DFT (r2SCAN) gives a-NbNiTiZr (atomic ratio Nb:Ni:Ti:Zr = 25:25:25:25) (remark: a learned potential made the glass; this method failed its lab check) a total thermal conductivity at 300 K of 5.69 W/(m K), an electronic thermal conductivity at 300 K of 4.99 W/(m K) and a vibrational thermal conductivity at 300 K of 0.70 W/(m K).
DFT (r2SCAN) gives a-Zr–Cu–P (68 at.% Zr, 14 at.% Cu and 18 at.% P) (remark: a learned potential made the glass; this method failed its lab check) a total thermal conductivity at 300 K of 4.64 W/(m K), an electronic thermal conductivity at 300 K of 4.09 W/(m K) and a vibrational thermal conductivity at 300 K of 0.55 W/(m K).
DFT (r2SCAN) predicts that amorphous W70N30 (remark: a learned potential made the glass; this method failed its lab check) has a total thermal conductivity at 300 K of 4.25 W/(m K), an electronic thermal conductivity at 300 K of 3.69 W/(m K) and a vibrational thermal conductivity at 300 K of 0.56 W/(m K).
DFT (r2SCAN) gives a-W–Ti–Zn (57 at.% W, 35 at.% Ti and 8 at.% Zn) (remark: a learned potential made the glass; some cells are partly ordered; this method failed its lab check) a total thermal conductivity at 300 K of 5.16 W/(m K), an electronic thermal conductivity at 300 K of 4.67 W/(m K) and a vibrational thermal conductivity at 300 K of 0.49 W/(m K).
DFT (r2SCAN) gives melt-quenched amorphous Zr–Ti–N (72 at.% Zr, 18 at.% Ti and 10 at.% N) (remark: a learned potential made the glass; some cells are partly ordered; this method failed its lab check) a total thermal conductivity at 300 K of 4.73 W/(m K), an electronic thermal conductivity at 300 K of 4.17 W/(m K) and a vibrational thermal conductivity at 300 K of 0.55 W/(m K).